First-principles data

| compound | space group | functional | result |
|---|---|---|---|
| Sr5Ca3MnFe7O24 | Cm | DFT-HSE06 | maximum absolute local magnetic moment on Fe (atomic-sphere integration) 3.62 Bohr magnetons; maximum absolute local magnetic moment on Mn (atomic-sphere integration) 2.83 Bohr magnetons |
| LaPt5 on GaAs(110) | - | DFT-r2SCAN | areal energy density of the interface 0.50 J/m^2 |
| La2AcPuO8 | P2/m | DFT-r2SCAN | distance to the convex hull 43 meV/atom; atomisation energy per atom 6.37 eV atom⁻¹; mass density 7.98 g/cc; ΔEf with SOC -3.302 eV atom⁻¹ |
| PuAu2Zn3 | P6/mmm | DFT-r2SCAN | magnetic moment 0.99 Bohr magnetons per atom |